Calculated properties

yuanjiangite (AuSn)
functional: r2SCAN+D3(BJ)-ATM
unit cell volume: 90.93 Å³
number of formula units Z: 2

MoB2 in P6_3/mmc
functional: PET-MAD-S 1.6 (machine-learned potential)
unit cell volume (12 atoms): 109.7 Å³

TlCu3O2 in P-3m1
functional: MACE-MPA-0 (machine-learned potential)
unit cell volume (6 atoms): 105.5 Å³

ZrTiSi4 in Amm2
functional: PBE
unit cell volume: 187.1 Å³
number of atoms in the cell: 12

CsNiPaTe3 in P2_1/m
functional: r2SCAN+rVV10
unit cell volume (12 atoms): 411.5 Å³

hexagonal Na3Sb
functional: AM05
unit cell volume (Z = 2): 235.3 Å³
volume per atom: 29.41 Å³

BiTe in Fm-3m
functional: r²SCAN
unit cell volume (8 atoms): 270.9 Å³
volume per atom: 33.86 Å³

In2Se3 in P-3m1
functional: HSE06+D3
unit cell volume: 123.4 Å³
number of formula units Z: 1